Q: What does r2SCAN+rVV10 with dielectric-dependent hybrid r2SCAN band edges give for tetragonal AlInAs2(112) [zincblende (110)] on a tetragonal ZnSnAs2(110) substrate, fit 2 (remark: not checked against measurements)?
A: The valence offset (film less substrate) is -0.34 eV and the conduction offset (film less substrate) is 0.63 eV.